Simulation summary

DFT-PBEsol gives La3Ga5O12 (space group Ia-3d) a volume of the unit cell (Z = 8) of 2011 Å³.

DFT-r2SCAN predicts that Hf$_{3}$Zr$_{3}$GeSi$_{2}$ (space group P$\bar{6}$2m) has a volume of the unit cell of 175.1 Å³, a number of formula units Z of 1 and a volume per atom of 19.45 Å³.

DFT-PBE gives MnPbS$_{3}$ (space group P6$_{3}$mc) a volume of the unit cell (10 atoms) of 214.1 Å³.

PET-OMat-S (machine-learned potential) gives InSc$_{6}$N$_{7}$ (space group R$\bar{3}$) a volume of the unit cell (hexagonal axes, Z = 3) of 492.8 Å³.

DFT-HSE06 gives Zn$_{3}$SeS$_{2}$ (space group Cc) a volume of the unit cell (24 atoms) of 503.3 Å³.

DFT-PBEsol predicts that GaAlFeTa$_{6}$ (space group P$\bar{6}$) has a volume of the unit cell (9 atoms) of 147.3 Å³ and a volume per atom of 16.37 Å³.

DFT-HSE06 gives Au$_{5}$Mo (space group Cmmm) (remark: not the ground state) a volume of the unit cell (Z = 2) of 212.6 Å³.

r2SCAN+D3(BJ) predicts that Ga$_{3}$InS$_{4}$ (space group P3m1) has a volume of the unit cell of 181.1 Å³ and a number of formula units Z of 1.

r2SCAN+rVV10 predicts that BiLa$_{2}$S (space group R$\bar{3}$m) has a volume of the unit cell (hexagonal axes, 12 atoms) of 366.1 Å³.

DFT-r2SCAN predicts that Ru$_{3}$IrZr$_{2}$ (space group R$\bar{3}$m) has a volume of the unit cell (hexagonal axes) of 297.1 Å³, a number of formula units Z of 3 and a volume per atom of 16.51 Å³.

AM05 gives palmierite-type V$_{2}$Ba$_{3}$O$_{8}$ a volume of the unit cell (hexagonal axes, 39 atoms) of 612.0 Å³.

PET-OMAD-S (machine-learned potential) gives Sn$_{4}$Ag$_{3}$Pd (space group P2/m) a volume of the unit cell (Z = 1) of 173.8 Å³.

r2SCAN-L predicts that Ca8CoPt (space group Fm-3m) has a volume of the unit cell of 1380 Å³ and a number of formula units Z of 4.

OFR2 gives CuTiSi (space group P6$_{3}$/mmc) a volume of the unit cell (6 atoms) of 80.52 Å³.

DFT-r2SCAN gives Zr$_{4}$LiSe$_{8}$ (space group R$\bar{3}$m) a volume of the unit cell (hexagonal axes, 39 atoms) of 978.9 Å³ and a volume per atom of 25.10 Å³.

DFT-PBE gives TiFeS$_{2}$ (space group P2$_{1}$/m) a volume of the unit cell of 115.9 Å³, a number of formula units Z of 2 and a volume per atom of 14.49 Å³.

DFT-HSE06 gives YSc3Al4Si4 (space group Cm) a volume of the unit cell of 427.4 Å³ and a number of formula units Z of 2.

DFT-r2SCAN predicts that SnLi$_{2}$As$_{2}$ (space group Cmc2$_{1}$) has a volume of the unit cell of 420.6 Å³ and a number of atoms in the cell of 20.

PET-OMAD-S (machine-learned potential) gives WSTe (space group F$\bar{4}$3m) a volume of the unit cell (48 atoms) of 1046 Å³.

r2SCAN+rVV10 predicts that SbSBr (space group Pnma) has a volume of the unit cell (Z = 4) of 321.5 Å³.

r2SCAN+U gives tokyoite (Ba$_{2}$MnV$_{2}$O$_{9}$H) a volume of the unit cell of 410.7 Å³ and a number of atoms in the cell of 30.

DFT-r2SCAN predicts that Ca2AsN3 (space group Cmc21) has a volume of the unit cell (Z = 4) of 361.4 Å³.

MACE-MPA-0 (machine-learned potential) gives Rh$_{2}$NiHf$_{3}$ (space group P4/mmm) a volume of the unit cell (Z = 1) of 102.3 Å³.

DFT-r2SCAN gives Ti6MnAs (space group Pm-3) a volume of the unit cell (Z = 1) of 128.2 Å³.

PET-OMAD-S (machine-learned potential) predicts that CdSb (space group Pbca) has a volume of the unit cell of 452.7 Å³, a number of atoms in the cell of 16 and a volume per atom of 28.29 Å³.

rev-vdW-DF2 gives NbSbBr (space group P3m1) a volume of the unit cell (Z = 1) of 73.52 Å³.

r2SCAN+rVV10 predicts that SnS (space group P63mc) has a volume of the unit cell (Z = 2) of 109.4 Å³.

DFT-r2SCAN gives ZrCa$_{4}$N$_{3}$ (space group P2$_{1}$/m) a volume of the unit cell (Z = 10) of 1562 Å³ and a volume per atom of 19.53 Å³.

DFT-r2SCAN predicts that CuSrBS$_{4}$ (space group I4/mcm) has a volume of the unit cell (Z = 4) of 622.7 Å³.

AM05 predicts that Bi4Ge3O12 (space group I-43d) has a volume of the unit cell of 1180 Å³ and a number of formula units Z of 4.

EAM (force field) predicts that AuAg (space group R-3m) has a volume of the unit cell (hexagonal axes) of 100.6 Å³ and a number of atoms in the cell of 6.

rev-vdW-DF2 predicts that Al$_{2}$Te$_{2}$S$_{3}$ (space group C2/m) has a volume of the unit cell of 361.3 Å³ and a number of formula units Z of 2.